At the r2SCAN+rVV10 level, Ni₅PdSe₁₂ (C2/m) shows a ΔE_hull of 16 meV/atom, a cohesive energy per atom of 3.74 eV/atom, a DOS at EF of 0.40 per eV per atom, a band value of the electronic specific heat coefficient of 17.1 mJ/(mol K²) and a ρ_calc of 6.54 g/cm3.
According to PBEsol+DMFT, SrCuTeO6 (P-31m) has a γel of 28.773 mJ/(mol K²).
At the r²SCAN level, Pd₅TlAs (P4/mmm) shows a S_vib(50 K) of 35.0 J/(mol K), a S_vib(100 K) of 105.0 J/(mol K), a S_vib(200 K) of 207.2 J/(mol K), a S_vib(298 K) of 273.0 J/(mol K), a S_vib(600 K) of 392.7 J/(mol K) and a S_vib(1000 K) of 481.6 J/(mol K).
At the r²SCAN level, Mg₁₄MnGa (Amm2) shows a ΔE_hull of 45 meV/atom, a cohesive energy per atom of 1.87 eV/atom, a DOS at EF of 0.38 per eV per atom, a band value of the electronic specific heat coefficient of 14.4 mJ/(mol K²) and a ρ_calc of 2.25 g/cm3.
According to r²SCAN, Ca₄Ni₂CuC₅ (C2/m) has a ΔE_hull of 24 meV/atom, a cohesive energy per atom of 5.20 eV/atom, a DOS at EF of 0.18 per eV per atom, a band value of the electronic specific heat coefficient of 5.0 mJ/(mol K²) and a ρ_calc of 3.52 g/cm3.
According to r²SCAN, ZrGe₃ (Cmcm) has a ΔE_hull of 99 meV/atom, a cohesive energy per atom of 4.70 eV/atom, a DOS at EF of 0.24 per eV per atom, a band value of the electronic specific heat coefficient of 2.24 mJ/(mol K²) and a ρ_calc of 6.99 g/cm3.
At the r2SCAN+rVV10 level, BaPdPtBi₂ (P2₁/m) shows a ΔE_hull of 23 meV/atom, a cohesive energy per atom of 4.27 eV/atom, a DOS at EF of 0.48 per eV per atom, a band value of the electronic specific heat coefficient of 5.65 mJ/(mol K²), a ρ_calc of 10.94 g/cm3 and a SOC-corrected formation energy of -0.629 eV/atom.
According to r2SCAN+rVV10, amorphous SiN₀.₀₅₃ (mass density 2.368 g cm⁻³) (remark: a learned potential made the glass) has a vibrational contribution to the entropy at 300 K of 2.42 k_B per atom and a zero-point energy of 61.8 meV/atom.
According to r²SCAN, amorphous Zr66Si34 (remark: a learned potential made the glass) has a vibrational contribution to the entropy at 300 K of 3.73 k_B per atom and a zero-point energy of 36.4 meV/atom.
At the r2SCAN, harmonic, at constant volume level, Fe3Cu3Zn2 (P4/mmm) shows a harmonic heat capacity CV at 298 K (r2SCAN) of 187.2 J/(mol K).
According to PET-OMAD-S (machine-learned potential), scheelite-type ZrGeO₄ has a directionally averaged linear coefficient of thermal expansion (CTE) at 300 K of 4.936 ppm/K, an overall Grueneisen parameter (T = 300 K) of 1.099, a Cp at 300 K of 109.50 J/(mol K) and a S at 298.15 K of 97.20 J/(mol K).
At the PBEsol+DMFT level, Ti₂InN MAX phase shows a γel of 7.344 mJ/(mol K²).